Computed values

Compound & Space group & Theory & Average distance from Sr to its 14 nearest neighbors [angstrom] \\
\hline
orthorhombic Ba-Sr-Mg compound Ba2Sr6Mg & No. 71 & DFT (r2SCAN) & 4.385 \\